With r2SCAN+rVV10, we obtain for A7 P (T/K = 600) (remark: metallic, and in good metals electrons carry most of the heat; by r2SCAN, their part is 19 W/(m K) at 300 K; the lattice part leaves out scattering by electrons, so may be too high) a phononic part of the thermal conductivity for heat flow along the crystallographic a axis of 15 W/m-K, a κ_L,b of 15 W/m-K and a κ_lat (c axis) of 4.8 W/m-K.

Calculations on the strontium yttrium scandium telluride SrYScTe4 in P2/m (T/K = 600) with r2SCAN+rVV10 yield a phononic part of the thermal conductivity for heat flow along the crystallographic a axis of 1.8 W/m-K, a κ_L,b of 1.9 W/m-K and a κ_lat (c axis) of 1.2 W/m-K.

Calculations on the calcium indium fluoride CaIn2F8 in C2/m (T/K = 300) with DFT-r2SCAN yield a phononic part of the thermal conductivity for heat flow along the crystallographic a axis of 2.7 W/m-K, a κ_L,b of 2.5 W/m-K and a κ_lat (c axis) of 1.9 W/m-K.

With DFT-r2SCAN, we obtain for the zinc indium fluoride ZnInF6 in R-3 (T/K = 300) a lattice thermal conductivity of 4.2 W/m-K, a lattice contribution to thermal conductivity in the isotopically pure limit of 4.2 W/m-K, a lattice thermal conductivity κ_L for 100 nm grains of 3.3 W/m-K, a lattice thermal diffusivity (D_lat) of 1.5 mm²/s, a volumetric heat capacity at constant volume of 2.76 MJ/(m³ K) and a heat-capacity-weighted anharmonic linewidth (% of frequency) of 4.9.